When CrWO3 (P21/c) (at 600 K) is calculated with r2SCAN+U, the intragranular κ_lat along the a axis (grain size 100 nm) is 3.5 W m⁻¹ K⁻¹, the κL along b in a single 100 nm grain is 3.7 W m⁻¹ K⁻¹ and the c-axis lattice thermal conductivity of a single 100 nm grain is 3.4 W m⁻¹ K⁻¹.
When Zn2PtO4 (Imma) (evaluated at temperature T = 300 K) is calculated with r2SCAN, the intragranular κ_lat along the a axis (grain size 100 nm) is 7.1 W m⁻¹ K⁻¹, the κL along b in a single 100 nm grain is 13 W m⁻¹ K⁻¹ and the c-axis lattice thermal conductivity of a single 100 nm grain is 6.2 W m⁻¹ K⁻¹.